According to r2SCAN+SOC, p-type carriers in tetragonal Ag2ZnSnTe4 [I-4] (remark: The undoped crystal's own electrons and holes change the coefficient by 10 μV/K or more up to 10¹⁹ per cm³ at 600 K and up to 10¹⁹ at 900 K, and the second set's often at heavier doping and lower temperature too. Those values, of which some even have their sign reversed, hang on the gap, and on giving electrons and holes the same relaxation time. r2SCAN usually makes a gap too narrow. HSE06 gives these bands a gap of 0.69 eV) has a maximum PF/τ at 300 K of 5.0 ×10¹⁰ W/(m K² s), a maximum PF/τ at 600 K of 16 ×10¹⁰ W/(m K² s) and a maximum PF/τ at 900 K of 31 ×10¹⁰ W/(m K² s). At the r2SCAN meta-GGA level, cubic Zr4Pt2N [Fd-3m] shows a shortest Zr–N distance of 2.33 Å and a shortest Zr–Pt distance of 2.77 Å. At the r2SCAN meta-GGA level, orthorhombic Nd3TaO7 [Cmcm] shows a V_zz(Ta) of 29.3 ×10²¹ V/m², an electric field gradient asymmetry η at the tantalum nucleus of 0.48, a magnitude of the Ta quadrupole coupling constant of 2249 MHz and a highest-frequency Ta NQR line of 470 MHz. According to r2SCAN meta-GGA, hexagonal ScPtSn [P-62m] has a ΔH_f of -1.07 eV per atom.